DFT results

## orthorhombic Ge<sub>4</sub>Si (Imma, no. 74)
GGA-PBEsol results
volume of the unit cell: 443.0 Å³
number of formula units Z: 4

## tetragonal La<sub>4</sub>Pd<sub>2</sub>ThTe<sub>8</sub> (I-4, no. 82)
r2SCAN+rVV10 results
unit-cell volume: 934.5 Å³
number of formula units Z: 2

## orthorhombic Ag<sub>4</sub>Cu (Pmmm, no. 47)
r²SCAN results
unit-cell volume (Z = 2): 161.8 Å³

## La2Au4Ga3Si (P-4m2)
r²SCAN results
cell volume: 205.8 Å³
number of atoms in the cell: 10

## monoclinic Ca<sub>5</sub>MgP<sub>4</sub> (Pm, no. 6)
r2SCAN+rVV10 results
unit cell volume (30 atoms): 761.4 Å³

## trigonal ZnO (P3m1, no. 156)
GGA-PBEsol results
cell volume: 117.7 Å³
number of atoms in the cell: 10

## trigonal Ca<sub>3</sub>Au<sub>2</sub>Mg<sub>2</sub>Sb<sub>4</sub> (P-3m1, no. 164)
GGA-PBEsol results
unit cell volume: 288.0 Å³
number of formula units Z: 1

## hexagonal LiBeAs (P6<sub>3</sub>/mmc, no. 194)
WC results
volume of the conventional unit cell: 78.50 Å³
number of formula units Z: 2

## trigonal Hg<sub>2</sub>MgSSe<sub>2</sub> (P3m1, no. 156)
r²SCAN results
unit cell volume (12 atoms): 326.9 Å³

## cubic Sc<sub>4</sub>P<sub>3</sub>Se (Pm-3m, no. 221)
BEEF-vdW results
volume of the unit cell (Z = 1): 153.4 Å³

## monoclinic Na<sub>4</sub>Ag<sub>2</sub>MnCl<sub>8</sub> (C2/m, no. 12)
r2SCAN+rVV10 results
volume of the conventional unit cell: 671.7 Å³
number of formula units Z: 2

## InP (P-6m2)
GGA-PBEsol results
cell volume V (Z = 1): 42.11 Å³